At the DFT (r2SCAN) level, Ti6Sn2N (P-3m1) shows an E above hull of 0.0 meV per atom, a cohesive energy of 5.15 eV/atom, a DOS at E_F of 0.66 per eV per atom, a γ_band of 13.95 mJ/(mol K²), a density of 6.15 g cm⁻³ and a heat of formation with spin-orbit effects included of -0.767 eV/atom.